Calculated properties

1. RuIrSb4C6O6F26 (P1, no. 1): r²SCAN+rVV10 theoretical bandgap energy 0.73 eV
2. YScN2 (R-3m, no. 166), holes: HSE06+SOC (S²σ/τ)_max at T = 300 K subject to abs(S) ≥ 100 μV/K 9.8 ×10¹⁰ W/(m K² s)
3. RbNaPbCl6 (P312): r²SCAN+rVV10 formation energy relative to the convex hull 54 meV/atom, atomization energy per atom 2.94 eV per atom, crystal density 3.05 g/cm³, formation energy with SOC -1.482 eV per atom
4. CsPaH2Cl8 (P-1, no. 2): r²SCAN+rVV10 G 6.5 GPa, elastic modulus 16.5 GPa, Poisson's coefficient ν 0.26, crystal density 3.36 g/cm³, bulk modulus 11.5 GPa, universal elastic anisotropy index 1.2
5. Ge11Si18P3 (P1): r2SCAN meta-GGA second-order elastic constant C11 139 GPa, second-order elastic constant C12 58.1 GPa, second-order elastic constant C13 57.8 GPa, second-order elastic constant C22 126 GPa, second-order elastic constant C23 61.7 GPa, second-order elastic constant C33 122 GPa
6. NaMoRe2O6 (P-1): r²SCAN+rVV10 net magnetic moment μ 0.00 μB per atom
7. BaNiP (Cmce): r2SCAN meta-GGA reflectance at 450 nm 35 %, reflectance at 550 nm 40 %, reflectance at 633 nm 47 %, reflectance at 650 nm 47 %
8. Ba2SbO5 (Pnma, no. 62): r2SCAN meta-GGA minimum Sb–O interatomic distance 1.94 Å, minimum Ba–O interatomic distance 2.68 Å